DFT results

Compound  Space group  Case  Functional  Remark  Result
orthorhombic BaAl4S7 (1 1 0) surface  Pmn21  S-terminated, with Ba beneath  r²SCAN  -  filled surface states above valence top 0.63 eV; empty surface states below conduction bottom 0.24 eV; tensile surface stress averaged over directions 0.0 N/m
triclinic PdSCl2  P-1  -  r2SCAN+rVV10  -  field gradient Vzz (S) 23.6 ×10²¹ V/m²; field gradient's asymmetry (S) 0.18; quadrupole coupling size (S) 39.7 MHz; highest NQR line (S) 19.9 MHz
baddeleyite-type TiO2  P21/c  interstitial Li, in the growth that favours it most  r2SCAN with HSE06 band edges  further charges may be stable  formation energy with Fermi level in mid gap 0.57 eV
rhombohedral LuTiN2  R-3m  lattice fixed to that of YTiN2  r²SCAN  without LO-TO splitting  highest zone-center phonon frequency 575 cm⁻¹
Ti3WAl2  P-3m1  -  HSE06  -  shear modulus (Hill average) 90.65 GPa; Young's modulus (Hill average) 228.4 GPa; elastic constant C11 306.2 GPa; elastic constant C12 108.3 GPa; elastic constant C13 70.62 GPa; elastic constant C33 315.8 GPa
hexagonal Ag3C  P6322  lattice fixed to that of Pd3C  PBEsol  -  density of states within about 0.2 eV of the Fermi level 0.618 states/eV per atom
K2Sb2(SO4)F6  P21/c  -  r²SCAN  -  nearest neighbours (S–O) 1.48 Å; nearest neighbours (Sb–F) 1.94 Å; nearest neighbours (K–F) 2.68 Å
monoclinic IrSiTe (1 0 0) surface  P21/c  5.8 Å thick layer  revTPSS  -  surface ionization energy 5.21 eV
RhPt6Cu2  P42/mnm  -  r²SCAN  -  states at Fermi level with spin-orbit coupling 1.06 per eV per atom; cohesive energy with spin-orbit coupling 4.96 eV/atom
beta-Si3N4  -  substitutional Pt impurity at the Si site (Pt_Si), under the most favorable growth conditions for the defect  r2SCAN with HSE06 band edges  -  formation energy with Fermi level at valence band top (charge +2) 6.39 eV; formation energy with Fermi level at valence band top (charge +1) 6.59 eV; formation energy with Fermi level at valence band top (charge 0) 7.75 eV; formation energy with Fermi level at valence band top (charge -1) 10.03 eV; formation energy with Fermi level at valence band top (charge -2) 13.42 eV; formation energy with Fermi level at valence band top (charge -3) 17.03 eV
WSe2/CdI2 van der Waals heterostructure  -  -  HSE06 with r2SCAN's spin-orbit shift  -  calculated lower sheet's gap 3.116 eV; calculated upper sheet's gap 1.720 eV
orthorhombic Na3Sr2YbBiAs2  Amm2  -  r2SCAN+rVV10  -  reflectance (450 nm) 39 %; reflectance (550 nm) 34 %; reflectance (633 nm) 32 %; reflectance (650 nm) 31 %
orthorhombic CoNiB2  Pmc21  -  HSE06  -  density of states within about 0.2 eV of the Fermi level 0.399 states/eV per atom
monoclinic InGaZnO4  P2/m  Mg–W complex (Mg_Zn–W_In), ordered mixed crystal  HSE06  -  transition level above valence band (+2/+1) 2.61 eV; transition level below conduction band (+2/+1) 0.38 eV
tetragonal CeB4  P4/mbm  -  PBE0  -  net magnetic moment 0.00 μB per atom
CoRu3Pd4Si4  I-42m  -  r²SCAN  doubtful: the cell and its end members may not have kept one structure  energy of mixing from CoPdSi and RuPdSi in the P4/nmm structure -1.202 meV/atom